| crystal | symmetry | system | theory | median mean free path of heat-carrying phonons [nm] | median velocity of the phonons responsible for heat conduction [km/s] | median heat-carrier lifetime [ps] |
|---|---|---|---|---|---|---|
| monoclinic Zn4MnOS4 | No. 8 | evaluated at temperature T = 600 K | r2SCAN | 56 | 2.8 | 20 |